Calculated properties

Calculations on monoclinic Na2HOBr [P2_1/m] with OFR2 yield a cell volume V (10 atoms) of 160.4 Å³ and a volume per atom of 16.04 Å³.

With PBEsol, we obtain for tetragonal ordered SrIn2.5Al0.5 [P4/mmm] a cell volume V of 209.0 Å³ and a number of atoms in the cell of 8.